First-principles data

When the BiCa$_{3}$O$_{6}$(11$\bar{2}$0) surface [R$\bar{3}$] (O termination above Ca, O and Ca) is calculated with DFT-r2SCAN, the electron work function is 5.6 eV. When the (103) surface of SrMnCuGe2 [I-4m2] (ending in Mn over Ge) is calculated with DFT-r2SCAN, the electron work function is 3.4 eV. We ran DFT-r2SCAN on the GaZn$_{3}$Zr$_{2}$(02$\bar{2}$1) surface [R$\bar{3}$m] and found that its electron work function is 4.0 eV. We ran DFT-HSE06 on the W$_{5}$V$_{4}$Nb(110) surface [P4/mmm] (4.4 Å thick) and found that its electron work function is 4.7 eV. When the Pt$_{9}$As$_{6}$Te$_{2}$(111) surface [Fm$\bar{3}$m] is calculated with r2SCAN+rVV10, the electron work function is 4.5 eV. When the AlNbZr$_{2}$B$_{8}$(0001) surface [P6/mmm] is calculated with DFT-r2SCAN, the electron work function is 4.7 eV. When the Os$_{3}$RuLa$_{2}$(0001) surface [R$\bar{3}$m] is calculated with r2SCAN+rVV10, the electron work function is 2.6 eV. We ran DFT-r2SCAN on the CoFe$_{3}$B$_{4}$(001) surface [Pm] (Co termination above B) and found that its electron work function is 4.4 eV. We ran DFT-r2SCAN on the (011) surface of AsPO5 [P212121] (ending in O over O, P and 2 O) and found that its electron work function is 8.6 eV. We ran DFT-r2SCAN on the InAuY$_{2}$(001) surface [P4/mmm] (In termination above Y) and found that its electron work function is 4.0 eV. We ran r2SCAN+rVV10 on the HgTm$_{2}$(210) surface [Pnma] and found that its electron work function is 3.8 eV. When the AlIr$_{2}$HfSr(100) surface [I$\bar{4}$m2] (12.7 Å thick) is calculated with optB88-vdW, the electron work function is 3.2 eV. We ran r2SCAN+rVV10 on the Hf$_{2}$Sb$_{3}$Te(310) surface [Pnnm] and found that its electron work function is 4.6 eV. When the (1 0 0) surface of CRh₃Tm [Pm-3m] (TmRh termination above Rh₂C) is calculated with DFT-r2SCAN, the electron work function is 3.7 eV. We ran DFT (LDA) on the InMgSr$_{3}$(001) surface [Cmcm] (5.8 Å thick) and found that its electron work function is 1.7 eV. When the (0001) surface of YMgZn [P-62m] (ending in Mg3Zn2 over Y3Zn) is calculated with DFT-r2SCAN, the electron work function is 3.6 eV.